Calculated properties

crystal	symmetry	method	result
tetragonal Mo2B	No. 140	DFT (r2SCAN)	Re ε_r at 633 nm wavelength 7.3; imaginary part of the dielectric function at 633 nm 27
BaZn3Al2	No. 62	DFT (r2SCAN)	D_calc 5.23 g/cm³; E_compound − E_competing phases 24 meV per atom; cohesive energy E_c 2.52 eV/atom; DOS at the Fermi level 0.29 per eV per atom